DFT results

We ran r2SCAN+rVV10 on GeTeS4 (Pbca) and found that its volumetric mass density is 3.71 g/cm^3, its energy relative to competing phases is 35 meV/atom and its cohesive energy (E_coh) is 3.31 eV per atom.
We ran HSE06 hybrid DFT on BaLi2Se2 (I4/mmm, tetragonal) and found that its enthalpy of formation is -1.72 eV per atom.
When Hf5Re24 (I-43m, cubic) is calculated with r2SCAN meta-GGA, the density of states at the Fermi level with spin-orbit coupling is 0.73 per eV per atom.
When BaLa2Ru (R3m, rhombohedral) is calculated with HSE06 hybrid DFT, the min. optical phonon freq. at Γ (imag. as negative) is 13.34 cm⁻¹.
We ran r2SCAN+rVV10 on fcc Ag(111) deposited on orthorhombic Si2CN4(100) (remark: this method failed a lab check: work of separation) and found that its ideal work of separation is 0.896 J m⁻².
When La replacing Sr (La_Sr) in tetragonal Sr2ZnMoO6 (in the growth regime where the defect forms most readily) is calculated with r2SCAN with HSE06 band edges (remark: further charges may be stable), the formation energy (EF = Eg/2) is -1.14 eV.
When RuPdGe2 (P4/mmm, tetragonal) is calculated with MACE-MPA-0 (machine-learned potential), the bulk modulus K is 153 GPa.
We ran r2SCAN meta-GGA on Y2Ir2Ag (Immm, orthorhombic) and found that its shear modulus μ is 36.2 GPa, its elastic modulus is 98.8 GPa, its Poisson's ratio ν is 0.37, its volumetric mass density is 10.7 g/cm^3, its bulk modulus is 123 GPa and its universal anisotropy index A^U is 0.51.
When C5H7ClN2NiO4 (Pna21) is calculated with HSE06 hybrid DFT, the calculated minimum direct band gap is 3.41 eV.
We ran r2SCAN+rVV10 shifted to the HSE06 gap on C17H15NO5 (P-1, triclinic) and found that its refractive index in the long-wavelength limit is 1.76, its clamped-ion dielectric permittivity ε(∞) is 3.11, its refractive index at 589 nm is 1.83, its Δn (long-wavelength limit) is 0.346, its birefringence Δn at 589 nm is 0.453 and its Abbe coefficient is 13.
We ran r2SCAN meta-GGA on MgAgZnAl (F-43m, cubic) and found that its CIELAB lightness L* is 94, its CIELAB a* is 0.00, its CIELAB b* is 1 and its C* (CIELAB color) is 1.
When BaSi(PO4)2 (C2/m, monoclinic) (for T = 300 K) is calculated with r2SCAN meta-GGA, the lattice thermal conductivity along the a axis within a single 100 nm grain is 4.0 W/(m·K), the b-axis lattice thermal conductivity of a single 100 nm grain is 6.9 W/(m·K) and the intragrain lattice thermal conductivity along c for a grain size of 100 nm is 2.0 W/(m·K).
When V5FeRu6 (Cmmm) is calculated with r2SCAN meta-GGA, the calculated energy gap is 0.00 eV.
We ran r2SCAN+rVV10 on Ti4CN (Imma, orthorhombic) (remark: the magnetic order is undecided) and found that its highest magnetic moment on any atom is 0.07 Bohr magnetons, its saturation magnetic polarisation Js is 0.07 T, its absolute spin polarisation at the Fermi level is 20 % and its E(lowest non-FM order) − E(FM) is 2 meV per magnetic atom.
We ran r2SCAN meta-GGA on the (01-12) surface of delafossite YCuO2 (R-3m) and found that its H adsorption energy at an anion site is 0.96 eV.
When rhombohedral CuGaO2(01-12) deposited on tetragonal InGaAs2(100) [zincblende (110)], fit 2 is calculated with r2SCAN+rVV10, the ideal work of separation is 0.572 J m⁻², the minimum distance across the interface d_min is 2.31 angstrom and the interface dipole potential step ΔV is -0.0149 eV.
When Nb replacing Zr (Nb_Zr) in CuInZrSe3 (Cmcm, orthorhombic) is calculated with r2SCAN with HSE06 band edges, the PL FWHM (300 K, electron capture, initial charge +1) is 0.24 eV.
We ran DFT (PBEsol) on Ag2CuSn (P4/mmm, tetragonal) and found that its density of states N(E) averaged over approximately EF ± 0.2 eV is 0.294 states/eV per atom, its Fermi-surface average of vF is 11.17 10⁵ m/s, its polycrystalline shear modulus in the Voigt-Reuss-Hill approximation is 29.13 GPa, its aggregate Young's modulus Y (VRH) is 80.24 GPa, its c11 is 136.5 GPa and its c12 is 105.2 GPa.
When Ti2IrAl3 (P63/mmc) is calculated with r2SCAN meta-GGA, the imaginary part of the interband dielectric function at 0.5 eV is 50, the imaginary part of the interband dielectric function at 0.75 eV is 43, the imaginary part of the interband dielectric function at 1 eV is 40, the imaginary part of the interband dielectric function at 1.25 eV is 31, the imaginary part of the interband dielectric function at 1.5 eV is 24 and the imaginary part of the interband dielectric function at 2 eV is 24.
We ran r2SCAN meta-GGA on Zr2Pt2Ga (C2/c) and found that its ρλ product along the least favorable axis is 20.8 ×10⁻¹⁶ Ω m².
We ran r2SCAN meta-GGA on a-Si0.69Ta0.31O1.336N0.546 (remark: a learned potential made the glass) and found that its calculated energy gap including band tails is 2.630 eV.
When La2NiBi (Pnma, orthorhombic) is calculated with r2SCAN+rVV10, the bulk modulus K is 53 GPa.
When KCeBe2H8 (R-3m, rhombohedral) is calculated with r2SCAN meta-GGA, the mh* (ab plane) is 7.4 m_0.
We ran r2SCAN and r2SCAN+rVV10 on CaC2S2O6F6 (calcium trifluoromethanesulfonate) (R-3, rhombohedral) and found that its static dielectric constant κ is 3.5.
When RbMgAuS2 (Cmme, orthorhombic) is calculated with HSE06 hybrid DFT (remark: without LO-TO splitting), the maximum zone-center phonon frequency (no LO-TO splitting) is 371 cm⁻¹.
When TlMnAs3S6 (P31c, trigonal) (for T = 300 K) is calculated with r2SCAN meta-GGA, the lattice component of thermal conductivity (κl) is 0.84 W/(m·K), the lattice thermal conductivity κ_pure of isotopically pure material is 0.85 W/(m·K), the κph with boundary scattering for 100 nm grains is 0.77 W/(m·K), the thermal diffusivity due to phonons is 0.54 mm²/s, the volumetric heat capacity at constant volume is 1.55 MJ/(m³ K) and the anharmonic linewidth/frequency (heat-capacity-weighted, %) is 3.8.
When 4H-silicon carbide (P6_3mc, hexagonal) (for T = 600 K) is calculated with r2SCAN meta-GGA, the third-order force as a percentage of the second-order force for classical thermal displacements is 14, the percentage contribution of four-phonon processes to the scattering of heat-carrying phonons is 3 and the wave-like tunneling share of κL in percent is 0.00.
When Ca2P2S6 (R-3) is calculated with r2SCAN+rVV10 shifted to the HSE06 gap, the refractive index in the long-wavelength limit is 2.21, the clamped-ion dielectric permittivity ε(∞) is 4.87, the refractive index at 589 nm is 2.29, the Δn (long-wavelength limit) is 0.194, the birefringence Δn at 589 nm is 0.218 and the Abbe coefficient is 20.
When Ba16Mn8O25 (P2, monoclinic) is calculated with r2SCAN+U, the total magnetic moment per atom is 0.00 μB/atom.
When Ba(NH3)2S2 (P-1, triclinic) is calculated with HSE06 hybrid DFT, the calculated Eg (monolayer) is 2.35 eV.
When Hg7S2Se2Te3 (R3m, rhombohedral) is calculated with DFT (PBEsol), the min. optical phonon freq. at Γ (imag. as negative) is 12.03 cm⁻¹.
We ran r2SCAN meta-GGA on HfZrC (C2/m, monoclinic) and found that its ρλ product along the least favorable axis is 21.2 ×10⁻¹⁶ Ω m².